Computed values

Task: estimate the HSE06+SOC result for the junction between InGaAs (In fraction 0.625) and In0.125Al0.0625Ga0.8125As, (001) orientation, at the in-plane lattice constant of In0.375Al0.625As.
Answer: conduction-band edge of In0.125Al0.0625Ga0.8125As above that of In0.625Ga0.375As 0.294 eV, valence-band edge of In0.625Ga0.375As above that of In0.125Al0.0625Ga0.8125As 0.0289 eV, calculated E_g(In0.625Ga0.375As) 0.557 eV and calculated E_g(In0.125Al0.0625Ga0.8125As) 0.880 eV

Task: estimate the a dielectric-dependent hybrid+SOC result for the junction between β-(Al0.375Ga0.625)2O3 and β-Al1.25In0.25Ga0.5O3, (010) orientation, at the in-plane lattice constant of β-Ga2O3.
Answer: conduction-band edge of β-Al1.25In0.25Ga0.5O3 above that of β-(Al0.375Ga0.625)2O3 -0.011 eV, calculated E_g(β-(Al0.375Ga0.625)2O3) 5.781 eV and calculated E_g(β-Al1.25In0.25Ga0.5O3) 5.919 eV

Q: What does HSE06+SOC give for the junction between Ge and SiSn (Sn fraction 0.03125), (001) orientation, at the in-plane lattice constant of Ge?
A: The conduction-band edge of Si0.96875Sn0.03125 above that of Ge is -0.696 eV, the valence-band edge of Ge above that of Si0.96875Sn0.03125 is 0.481 eV, the calculated E_g(Ge) is 0.716 eV and the calculated E_g(Si0.96875Sn0.03125) is 0.500 eV.

Q: What does HSE06+SOC give for the junction between AlGaSb (Al fraction 0.625) and AlSb, (001) orientation, at the in-plane lattice constant of GaSb?
A: The conduction-band edge of AlSb above that of Al0.625Ga0.375Sb is -0.018 eV, the valence-band edge of Al0.625Ga0.375Sb above that of AlSb is 0.173 eV, the calculated E_g(Al0.625Ga0.375Sb) is 1.302 eV and the calculated E_g(AlSb) is 1.456 eV.

Task: estimate the a dielectric-dependent hybrid+SOC result for the junction between AgTa0.25Nb0.75O3 and Sr0.5Pb0.5TiO3, (001) orientation, at the in-plane lattice constant of GdScO3 (remark: this method failed a lab check: barrier for electrons).
Answer: conduction-band edge of Sr0.5Pb0.5TiO3 above that of AgTa0.25Nb0.75O3 0.490 eV

Q: What does HSE06+SOC give for the junction between GeSn (Sn fraction 0.0625) and HgZnS (Hg fraction 0.375), (110) orientation, at the in-plane lattice constant of Ge (remark: this method failed a lab check: barrier for electrons)?
A: The conduction-band edge of Hg0.375Zn0.625S above that of Ge0.9375Sn0.0625 is -0.346 eV.

Q: What does a dielectric-dependent hybrid+SOC give for the junction between Sr0.5Pb0.5SnO3 and LaAl0.5Sc0.5O3, (001) orientation, at the in-plane lattice constant of PrScO3 (remark: this method failed a lab check: barrier for electrons)?
A: The conduction-band edge of LaAl0.5Sc0.5O3 above that of Sr0.5Pb0.5SnO3 is 2.415 eV.

Task: estimate the HSE06+SOC result for the junction between ZnTe and CdSTe (Te fraction 0.375), (001) orientation, at the in-plane lattice constant of ZnTe.
Answer: conduction-band edge of CdS0.625Te0.375 above that of ZnTe -1.172 eV, valence-band edge of ZnTe above that of CdS0.625Te0.375 0.467 eV, calculated E_g(ZnTe) 1.989 eV and calculated E_g(CdS0.625Te0.375) 1.284 eV

Q: What does HSE06+SOC give for the junction between InAs and AlAs, (110) orientation, at the in-plane lattice constant of In0.75Al0.25As0.4375P0.5625?
A: The conduction-band edge of AlAs above that of InAs is 0.838 eV, the valence-band edge of InAs above that of AlAs is 0.610 eV, the calculated E_g(InAs) is 0.372 eV and the calculated E_g(AlAs) is 1.82 eV.

Q: What does HSE06+SOC give for Si0.8125Ge0.1875/Si0.59375Ge0.40625 on Si(001)?
A: The conduction-band edge of Si0.59375Ge0.40625 above that of Si0.8125Ge0.1875 is 0.082 eV, the valence-band edge of Si0.8125Ge0.1875 above that of Si0.59375Ge0.40625 is -0.232 eV, the calculated E_g(Si0.8125Ge0.1875) is 0.980 eV and the calculated E_g(Si0.59375Ge0.40625) is 0.831 eV.

Q: What does a dielectric-dependent hybrid+SOC give for the junction between BaSnO3 and Sr0.5Pb0.5TiO3, (001) orientation, at the in-plane lattice constant of NdScO3 (remark: this method failed a lab check: barrier for electrons)?
A: The conduction-band edge of Sr0.5Pb0.5TiO3 above that of BaSnO3 is 0.532 eV.

Task: estimate the HSE06+SOC result for the junction between Si and SiGe (Ge fraction 0.71875), (110) orientation, at the in-plane lattice constant of Si.
Answer: conduction-band edge of Si0.28125Ge0.71875 above that of Si 0.122 eV, valence-band edge of Si above that of Si0.28125Ge0.71875 -0.776 eV, calculated E_g(Si) 1.123 eV and calculated E_g(Si0.28125Ge0.71875) 0.469 eV

Task: estimate the a dielectric-dependent hybrid+SOC result for the junction between La0.5Bi0.5Al0.75Sc0.25O3 and CaZrO3, (001) orientation, at the in-plane lattice constant of PbTiO3 (remark: this method failed a lab check: barrier for electrons).
Answer: conduction-band edge of CaZrO3 above that of La0.5Bi0.5Al0.75Sc0.25O3 1.24 eV

Q: What does HSE06+SOC give for MgS/Zn0.25Mg0.75S0.75Te0.25 on GaAs(001)?
A: The conduction-band edge of Zn0.25Mg0.75S0.75Te0.25 above that of MgS is -0.203 eV, the calculated E_g(MgS) is 4.53 eV and the calculated E_g(Zn0.25Mg0.75S0.75Te0.25) is 2.77 eV.

Task: estimate the HSE06+SOC result for the junction between AlGaAs (Al fraction 0.25) and GaAsP (P fraction 0.5625), (001) orientation, at the in-plane lattice constant of GaAs.
Answer: conduction-band edge of GaAs0.4375P0.5625 above that of Al0.25Ga0.75As 0.0716 eV, valence-band edge of Al0.25Ga0.75As above that of GaAs0.4375P0.5625 0.0156 eV, calculated E_g(Al0.25Ga0.75As) 1.62 eV and calculated E_g(GaAs0.4375P0.5625) 1.71 eV

Q: What does HSE06+SOC give for the junction between GaAsSb (Sb fraction 0.9375) and AlGaSb (Al fraction 0.875), (001) orientation, at the in-plane lattice constant of InAs?
A: The conduction-band edge of Al0.875Ga0.125Sb above that of GaAs0.0625Sb0.9375 is 0.458 eV, the valence-band edge of GaAs0.0625Sb0.9375 above that of Al0.875Ga0.125Sb is 0.352 eV, the calculated E_g(GaAs0.0625Sb0.9375) is 0.548 eV and the calculated E_g(Al0.875Ga0.125Sb) is 1.36 eV.

Task: estimate the HSE06+SOC result for Ge/GaAs0.8125P0.1875 on Ge(110) (remark: this method failed a lab check: barrier for electrons).
Answer: conduction-band edge of GaAs0.8125P0.1875 above that of Ge 0.077 eV

Task: estimate the a dielectric-dependent hybrid+SOC result for the junction between SrHfO3 and SrHf0.5Sn0.5O3, (001) orientation, at the in-plane lattice constant of LaScO3 (remark: this method failed a lab check: barrier for electrons).
Answer: conduction-band edge of SrHf0.5Sn0.5O3 above that of SrHfO3 0.191 eV

Task: estimate the HSE06+SOC result for the junction between InAlP (In fraction 0.8125) and In0.1875Al0.6875Ga0.125As, (001) orientation, at the in-plane lattice constant of InP.
Answer: conduction-band edge of In0.1875Al0.6875Ga0.125As above that of In0.8125Al0.1875P 0.259 eV, valence-band edge of In0.8125Al0.1875P above that of In0.1875Al0.6875Ga0.125As -0.232 eV, calculated E_g(In0.8125Al0.1875P) 1.676 eV and calculated E_g(In0.1875Al0.6875Ga0.125As) 1.703 eV

Q: What does HSE06+SOC give for the junction between InAlSb (In fraction 0.5625) and InAsSb (Sb fraction 0.8125), (001) orientation, at the in-plane lattice constant of InSb (remark: a layer has next to no gap)?
A: The conduction-band edge of InAs0.1875Sb0.8125 above that of In0.5625Al0.4375Sb is -0.662 eV, the valence-band edge of In0.5625Al0.4375Sb above that of InAs0.1875Sb0.8125 is -0.072 eV, the calculated E_g(In0.5625Al0.4375Sb) is 0.604 eV and the calculated E_g(InAs0.1875Sb0.8125) is -0.130 eV.

Task: estimate the a dielectric-dependent hybrid+SOC result for β-In0.25Ga1.75O3/β-Al0.25Ga1.75O3 on β-Al0.25Ga1.75O3(−201).
Answer: conduction-band edge of β-Al0.25Ga1.75O3 above that of β-In0.25Ga1.75O3 0.245 eV, calculated E_g(β-In0.25Ga1.75O3) 4.90 eV and calculated E_g(β-Al0.25Ga1.75O3) 5.31 eV

Q: What does HSE06+SOC give for the junction between CdS0.5Se0.25Te0.25 and CdMgSe (Cd fraction 0.9375), (001) orientation, at the in-plane lattice constant of ZnTe?
A: The conduction-band edge of Cd0.9375Mg0.0625Se above that of CdS0.5Se0.25Te0.25 is -0.084 eV, the valence-band edge of CdS0.5Se0.25Te0.25 above that of Cd0.9375Mg0.0625Se is 0.197 eV, the calculated E_g(CdS0.5Se0.25Te0.25) is 1.385 eV and the calculated E_g(Cd0.9375Mg0.0625Se) is 1.499 eV.

Task: estimate the HSE06+SOC result for the junction between AlPSb (Sb fraction 0.3125) and GaAsP (P fraction 0.25), (001) orientation, at the in-plane lattice constant of GaAs.
Answer: conduction-band edge of GaAs0.75P0.25 above that of AlP0.6875Sb0.3125 0.180 eV, valence-band edge of AlP0.6875Sb0.3125 above that of GaAs0.75P0.25 -0.098 eV, calculated E_g(AlP0.6875Sb0.3125) 1.424 eV and calculated E_g(GaAs0.75P0.25) 1.506 eV

Q: What does HSE06+SOC give for AlAs/Si0.03125Ge0.96875 on GaAs(110) (remark: this method failed a lab check: barrier for electrons)?
A: The conduction-band edge of Si0.03125Ge0.96875 above that of AlAs is -0.002 eV.